YScFe<sub>4</sub>B<sub>4</sub> (P4/mmm, No. 123) was studied in r2SCAN, where its magnetic moment per atom equals 0.00 μB/atom. Na<sub>3</sub>MnCr<sub>2</sub>S<sub>6</sub> (C2/m, No. 12) was studied in r2SCAN, where its ΔH<sub>f</sub> equals -1.21 eV/atom. RhAuBi6 (R-3) was studied in r2SCAN+rVV10, where its imaginary dielectric function ε<sub>2</sub> (interband only) at 0.5 eV equals 124, its imaginary dielectric function ε<sub>2</sub> (interband only) at 0.75 eV equals 88, its imaginary dielectric function ε<sub>2</sub> (interband only) at 1 eV equals 72, its imaginary dielectric function ε<sub>2</sub> (interband only) at 1.25 eV equals 52, its imaginary dielectric function ε<sub>2</sub> (interband only) at 1.5 eV equals 40 and its imaginary dielectric function ε<sub>2</sub> (interband only) at 2 eV equals 23. Hole transport in Li<sub>3</sub>AuO<sub>3</sub> (P4<sub>2</sub>/mnm, No. 136) was studied in r2SCAN + spin-orbit coupling, where its thermoelectric power at 900 K and a carrier density of 1e+18 cm⁻³ equals 812 uV/K, its thermoelectric power at 900 K and a carrier density of 1e+19 cm⁻³ equals 613 uV/K, its thermoelectric power at 900 K and a carrier density of 1e+20 cm⁻³ equals 415 uV/K and its thermoelectric power at 900 K and a carrier density of 1e+21 cm⁻³ equals 220 uV/K. Within Boltzmann equation in r2SCAN, InAl<sub>2</sub>P<sub>3</sub> (Cc, No. 9) is found to have a wave-like tunneling fraction of the lattice thermal conductivity at 300 K from the Boltzmann transport equation with r2SCAN of 0.00 %, a highest-to-lowest directional ratio of lattice thermal conductivity κ<sub>l</sub> at 300 K obtained by solving the BTE with r2SCAN force constants of 1.21, a minimum over directions of the r2SCAN lattice thermal conductivity (LTC) at 300 K of 21.6 W/m-K, a r2SCAN BTE mode-averaged phonon linewidth normalized by frequency at 300 K of 0.50 % and an average lattice thermal conductivity at 300 K from the Boltzmann transport equation with r2SCAN of 24.32 W/m-K. A (100) slab of InGe<sub>14</sub>As (F-43m, No. 216) was studied in r2SCAN, where its γ<sub>surf</sub> equals 0.88 J/m². amorphous Si87Al13 oxynitride with 76% N was studied in r2SCAN+rVV10 (remark: a learned potential made the glass; this method failed its lab check; its conductivities tend to be low), where its Allen–Feldman thermal conductivity κ<sub>AF</sub> at 300 K equals 1.35 W/m-K and its thermal diffusivity α at 300 K equals 0.656 mm²/s. Within r2SCAN+D3, RbClO3 (R3m) is found to have a ΔH<sub>f</sub> of -0.86 eV/atom. When it is measured, the formation enthalpy is -392 kJ/mol (298 K).